[MACE-MPA-0 (machine-learned potential)] CoNiGeSi (Pmn21): volume of the conventional unit cell (8 atoms) = 100.5 Å³